We ran r²SCAN on ScPdGa intermetallic in Pnma and found that its Sc 3d PDOS per atom integrated over occupied states is 1.7, its centre of gravity of the occupied Sc 3d states with respect to the Fermi energy is -2.09 eV, its Pd 4d PDOS per atom integrated over occupied states is 9.2, its centre of gravity of the occupied Pd 4d states with respect to the Fermi energy is -3.68 eV, its Ga 4s PDOS per atom integrated over occupied states is 1.2 and its centre of gravity of the occupied Ga 4s states with respect to the Fermi energy is -6.70 eV.
When Na2TlPS4 in I-42m is calculated with MACE-MPA-0 (machine-learned potential), the min. optical phonon freq. at Γ (imag. as negative) is 23.53 cm⁻¹.
When Sr5Bi2Te2S6 in P-3m1 is calculated with r2SCAN and r2SCAN+rVV10, the electronic dielectric constant is 7.28, the ε_ion is 15.0, the real part of the refractive index is 2.70, the birefringence is 0.499, the normal-incidence reflectivity from ε_∞ is 0.211 and the high-frequency polarizability α_∞ is 70.0 Å³ per formula unit.
We ran r²SCAN on Sr3LaRhO6 (strontium lanthanum rhodium oxide) in R-3c and found that its ab-plane effective electron mass is 4.9 mₑ and its electron effective mass m_e* along the c direction is 3.0 mₑ.